DFT results

compound; space group; case; method; mean isomer shift against CaSnO3 or SnO2 [mm/s]
La₅Zn₂Sn₅; C2/m; Sn-119 Moessbauer spectrometry; r2SCAN; 1.93
Ba₂RhIr₃Sn₄; P-4m2; Sn-119 Moessbauer spectrometry; r2SCAN; 1.72